| crystal | symmetry | theory | hole mass (harmonic mean over directions) [m_e] | shear modulus (Hill average) [GPa] | Young's modulus (Hill average) [GPa] | Poisson's ratio (Hill average) | longitudinal speed of sound in a polycrystal [km/s] |
|---|---|---|---|---|---|---|---|
| MgZn2S2Te | Imm2, No. 44 | DFT (PBEsol) | 0.558 | 22.27 | 59.48 | 0.336 | 4.660 |